{"compound": "Mg3Zr2Pt2", "space_group": "R-3m, no. 166", "method": "r²SCAN", "E_f [eV per atom]": -0.7}
{"compound": "ordered PtTe0.5S0.5Se", "space_group": "C2/m, no. 12", "method": "r2SCAN+D3(BJ)", "remark": "doubtful: the cell and its end members may not have kept one structure", "mixing enthalpy with respect to P2/m PtSSe and P2/m PtTeSe [meV/atom]": 24.87}
{"compound": "TiTaCo2Ge2", "space_group": "P4mm, no. 99", "system": "lattice fixed to that of TiTaV2Ge2", "method": "GGA-PBEsol", "remark": "without LO-TO splitting", "ω_max(Γ) [cm^-1]": 289}
{"compound": "V2O5", "space_group": "Pnma", "system": "interstitial Li", "method": "r2SCAN+rVV10 with HSE06 band edges", "remark": "further charges may be stable", "donor level (+1/0) above Ev [eV]": 3.07, "donor ionization energy (+1/0) [eV]": 0.49}
{"compound": "AuAsSe", "space_group": "P21/c, no. 14", "method": "r2SCAN+rVV10", "ratio of bulk modulus to shear modulus": 2.20, "compressional wave velocity [km/s]": 2.79, "transverse acoustic velocity [km/s]": 1.48, "vm [km/s]": 1.66, "θD [K]": 172, "theoretical minimum κL [W m⁻¹ K⁻¹]": 0.39}
{"compound": "ZrTaN3", "space_group": "Pnma", "method": "r²SCAN", "ratio of bulk modulus to shear modulus": 2.09, "compressional wave velocity [km/s]": 6.68, "transverse acoustic velocity [km/s]": 3.61, "vm [km/s]": 4.03, "θD [K]": 544, "theoretical minimum κL [W m⁻¹ K⁻¹]": 1.6}
{"compound": "CaIrO3-type Fe2O3", "method": "r2SCAN+U", "remark": "has imaginary modes", "minimum phonon frequency (negative if imaginary) [cm^-1]": -91, "highest phonon frequency ω_max [cm^-1]": 653}
{"compound": "ordered Mg0.5Cd0.25Zn0.25O", "space_group": "Pm, no. 6", "system": "neutral Cd vacancy (site 2 of 2), 32-atom supercell, referenced to the pure elements", "method": "r2SCAN+D3(BJ)", "remark": "doubtful: it includes the strain energy of another functional's geometry", "E_form [eV]": 5.5}
{"compound": "Hf2TaSe4Te2", "space_group": "C2/m, no. 12", "method": "rev-vdW-DF2", "density of states N(E) averaged over approximately EF ± 0.2 eV [states/eV per atom]": 0.403}
{"compound": "CrTi2S6", "space_group": "C2/m, no. 12", "method": "r2SCAN+rVV10", "mean Bader charge on chromium atoms [e]": 1.38, "mean Bader charge on titanium atoms [e]": 1.84, "mean Bader charge on sulfur atoms [e]": -0.84}
{"compound": "Ti4CrN4", "space_group": "I4/m", "system": "+3.6% biaxial strain in the (001) plane, other dimensions held", "method": "HISS", "calculated band gap Eg [eV]": 0.0}
{"compound": "Li4ScZn12Al12", "space_group": "I-43m", "method": "r²SCAN", "median-to-maximum ratio of the plasma frequencies along the three principal axes": 1, "solar absorptivity of a planar surface [%]": 27, "daylight transmittance at a film thickness of 10 nm [%]": 9, "quasi-static Q_LSPR (−ε1/ε2) at 250 nm": 2.60, "spectral reflectance at 250 nm [%]": 80, "difference in %R between polarizations (λ = 250 nm) [points]": 0}
{"compound": "α-AgVO3", "space_group": "C2/c, no. 15", "measured": "AgVO3 (orthorhombic): density 5200 kg/m³", "method": "r²SCAN", "modulus of rigidity (G) [GPa]": 9.8, "elastic modulus [GPa]": 27.2, "Poisson ratio (ν)": 0.39, "mass per unit volume [g cm⁻³]": 4.76, "B [GPa]": 35.6, "universal anisotropic index": 3.1}
{"compound": "K3PaSn2O6", "space_group": "P-3m1", "method": "r2SCAN shifted to the HSE06 gap", "real part of the refractive index at 589 nm with the electric field perpendicular to c": 2.09, "refractive index nc at 589 nm": 1.96}
{"compound": "Sc5Mg", "space_group": "P4/mmm, no. 123", "method": "r²SCAN", "g(EF) [per eV per atom]": 0.62}
{"compound": "ordered PbS0.5Se0.25Te0.25", "space_group": "Pm, no. 6", "system": "neutral S on the Se site, 32-atom supercell, referenced to the pure elements", "method": "SevenNet-0 (machine-learned potential)", "remark": "doubtful: it includes the strain energy of another functional's geometry", "E_form [eV]": 0.1}